{"compound": "SrPt₃Ag₂", "space_group": "P6/mmm", "method": "r2SCAN meta-GGA", "mean ε2 over 800–2500 nm (interband only, no Drude term)": 25}
{"compound": "CuTi2S4", "space_group": "R-3m", "method": "r2SCAN meta-GGA", "mean ε2 over 800–2500 nm (interband only, no Drude term)": 12}
{"compound": "Y2RuRhGa", "space_group": "Imm2", "method": "r2SCAN meta-GGA", "mean ε2 over 800–2500 nm (interband only, no Drude term)": 32}
{"compound": "Y₃Rh₄Zn", "space_group": "R3̄m", "method": "r2SCAN meta-GGA", "mean ε2 over 800–2500 nm (interband only, no Drude term)": 38}